r2SCAN gives CuBaO<sub>6</sub>I (P-31m, #162) a volume of the unit cell (Z = 2) of 279.7 Å³ and a volume per atom of 15.54 Å³.

r2SCAN predicts that Li2EuSiS4 (I-42m) has a unit cell volume of 320.3 Å³, a number of formula units Z of 2 and a volume per atom of 20.02 Å³.